Simulation summary

Q: What does LDA give for ZnCdHg2SeTe3 (Pmm2)?
A: The unit cell volume (8 atoms) is 244.0 Å³ and the volume per atom is 30.50 Å³.

Q: What does MACE-MPA-0 (machine-learned potential) give for monoclinic LaCl2I (P2_1/m)?
A: The unit cell volume is 248.9 Å³ and the number of formula units Z is 2.

Task: estimate the GGA-PBEsol result for hexagonal Ga2NiLu3Ge3 (P-62m).
Answer: unit cell volume 161.9 Å³ and number of formula units Z 1

Q: What does HSE give for cubic Y2CaO4 (Fd-3m)?
A: The unit cell volume is 881.8 Å³ and the number of formula units Z is 8.

Task: estimate the MACE-MPA-0 (machine-learned potential) result for PdPt2Sb2 (R-3m).
Answer: unit cell volume (hexagonal axes, 15 atoms) 304.7 Å³

Task: estimate the GGA-PBEsol result for monoclinic Bi2Ag2RbK3 (Pm).
Answer: unit cell volume 284.6 Å³ and number of atoms in the cell 8

Q: What does LDA give for hexagonal AlGaIn2O6 (P-6m2)?
A: The unit cell volume is 110.5 Å³ and the number of formula units Z is 1.

Task: estimate the r²SCAN result for hexagonal BiPtBa (P-6m2).
Answer: unit cell volume 94.17 Å³ and number of atoms in the cell 3